Calculated properties

We ran r2SCAN+rVV10 on C12H8CaN2O6 (space group P21/c, No. 14) and found that its calculated E_g (direct) is 3.02 eV. We ran HSE06 hybrid DFT on As9H6N2Rh9S9 (space group P21, No. 4) and found that its calculated E_g (direct) is 1.33 eV. When As16S17 (space group P2) is calculated with r2SCAN+rVV10, the calculated E_g (direct) is 1.79 eV. When AgBeBr4Tl (space group P21/m, No. 11) is calculated with r2SCAN+rVV10, the calculated E_g (direct) is 3.56 eV and the calculated band-gap energy (incl. SOC) is 3.27 eV. When Ba2O15P5Rb (space group Pc, No. 7) (on the r2SCAN structure) is calculated with B3LYP, the calculated E_g (direct) is 7.46 eV. When Ba3MgO9Ru2 (space group P63/mmc, No. 194) is calculated with r2SCAN meta-GGA, the calculated E_g (direct) is 1.37 eV. When O12Sr3V5 (space group I41/acd, No. 142) is calculated with HSE06 hybrid DFT, the calculated E_g (direct) is 2.04 eV. We ran HSE06 hybrid DFT on Ge7Si9 (space group P1) and found that its calculated E_g (direct) is 1.11 eV and its calculated band-gap energy (incl. SOC) is 1.00 eV.